Calculated properties

At the r²SCAN level, LaCu2Zn5 [#71] shows a closest Cu–Zn contact distance of 2.37 Å and a closest La–Cu contact distance of 3.11 Å.

At the r²SCAN level, Y2CuIn3 [#156] shows a closest Cu–In contact distance of 2.75 Å, a closest In–In contact distance of 2.85 Å, a closest Y–Cu contact distance of 3.00 Å and a closest Y–In contact distance of 3.13 Å.